Calculated properties

HSE predicts that Ir3Ru (I4/mmm, no. 139) has a unit-cell volume of 110.2 Å³, a number of formula units Z of 2 and a volume per atom of 13.78 Å³. r²SCAN gives LiCu2Zn2 (Cmcm) a unit-cell volume of 248.8 Å³, a number of atoms in the cell of 20 and a volume per atom of 12.44 Å³.